DFT results

La6CoRhIr2 (space group R3) was studied in r²SCAN, where its mean interband ε2 from 800 to 2500 nm equals 32.